[SevenNet-0 (machine-learned potential)] HfZrMo2N4 in Pmm2: cell volume = 88.78 Å³, number of formula units Z = 1
[PBEsol] baddeleyite (zirconium oxide): cell volume V = 139.8 Å³, number of atoms in the cell = 12, volume per atom = 11.65 Å³
[r2SCAN] Pd7CuAu4 in P-1: unit-cell volume = 186.6 Å³, number of formula units Z = 1, volume per atom = 15.55 Å³
[r2SCAN] Cs2SnBr2F4 in I4/mmm: volume of the conventional unit cell = 466.9 Å³, number of atoms in the cell = 18
[r2SCAN] La2MoO6 in P-3c1: unit-cell volume (Z = 2) = 224.1 Å³, volume per atom = 12.45 Å³
[r2SCAN] KCu4Te3S in R-3m: unit cell volume (hexagonal axes, Z = 6) = 1490 Å³
[PBE] Mg3ZnO4 in Pm-3m: unit cell volume = 78.00 Å³, number of formula units Z = 1, volume per atom = 9.750 Å³
[r2SCAN] Fe3Co2NiSi2 in R3m: volume of the unit cell (hexagonal axes) = 265.7 Å³, number of formula units Z = 3
[PBE+D3(BJ)] ZrSnTe4 in P2/m: cell volume V = 181.5 Å³, number of formula units Z = 1
[PET-OMat-S (machine-learned potential)] MgGeTe2 in R-3m: conventional cell volume (hexagonal axes, Z = 3) = 325.5 Å³
[r2SCAN] Au3Sn2Bi2 in C2/m: conventional cell volume = 364.6 Å³, number of formula units Z = 2
[r2SCAN] CaPd4InSn2 in R-3m: unit cell volume (hexagonal axes, Z = 3) = 447.4 Å³
[LAK] YPd2Ge2 in I4/mmm: volume of the unit cell = 189.8 Å³, number of atoms in the cell = 10
[PBEsol] K2SiBr6 in I4/m: unit cell volume (Z = 2) = 530.1 Å³
[r2SCAN] Ir2CuAl4 in R-3m: unit cell volume (hexagonal axes) = 306.8 Å³, number of formula units Z = 3, volume per atom = 14.61 Å³
[r2SCAN] cubic perovskite silver metaniobate: unit cell volume (Z = 1) = 62.15 Å³, volume per atom = 12.43 Å³